Calculated properties

Q: What does HSE06+D3(BJ) give for PtSnTiS6 [#156]?
A: The unit cell volume is 173.0 Å³ and the number of atoms in the cell is 9.

Task: estimate the PBEsol result for FeNi [#141].
Answer: unit cell volume (8 atoms) 86.66 Å³

Task: estimate the PW91 result for wurtzite MgSe [P63mc].
Answer: unit cell volume 107.2 Å³, number of atoms in the cell 4 and volume per atom 26.80 Å³

Q: What does PBEsol give for Ru6Al5Si [Cmmm]?
A: The unit cell volume (24 atoms) is 311.6 Å³.

Task: estimate the r2SCAN result for LuZrO3F [P21].
Answer: unit cell volume (Z = 2) 144.4 Å³

Task: estimate the vdW-DF-cx result for LiO3 [#44].
Answer: unit cell volume 75.85 Å³, number of formula units Z 2 and volume per atom 9.481 Å³

Q: What does PBEsol give for Ga4S4TeSe [#44]?
A: The unit cell volume (20 atoms) is 496.7 Å³.

Q: What does mBEEF give for SnSrF6 [#166]?
A: The unit cell volume (hexagonal axes, Z = 3) is 341.1 Å³ and the volume per atom is 14.21 Å³.

Task: estimate the LDA result for AlSiSe [C2/m].
Answer: unit cell volume (12 atoms) 272.0 Å³

Q: What does HSE06 give for TiPb2PoO6 [#160]?
A: The unit cell volume (hexagonal axes, 30 atoms) is 454.2 Å³.

Task: estimate the r2SCAN result for CoFe4 [#87].
Answer: unit cell volume (10 atoms) 115.4 Å³

Q: What does PBEsol give for Al4CoIr2 [#123]?
A: The unit cell volume (Z = 1) is 99.57 Å³.

Task: estimate the r2SCAN result for GaSr [#12].
Answer: unit cell volume (Z = 4) 273.8 Å³ and volume per atom 34.22 Å³

Q: What does MACE-MPA-0 (machine-learned potential) give for CsO3Cl [#62]?
A: The unit cell volume is 480.4 Å³ and the number of atoms in the cell is 20.

Q: What does PET-OMat-S (machine-learned potential) give for AuAg3Ca2 [#166]?
A: The unit cell volume (hexagonal axes) is 404.2 Å³ and the number of atoms in the cell is 18.

Task: estimate the r²SCAN+D3(BJ) result for Te [#5].
Answer: unit cell volume (6 atoms) 206.3 Å³